{"formula": "PdAgNiIn", "sg": "P3m1", "xc": "DFT-PBE", "unit-cell volume (4 atoms) [Å³]": 66.63}
{"formula": "cubic Na2S", "xc": "OFR2", "conventional cell volume (12 atoms) [Å³]": 270.2}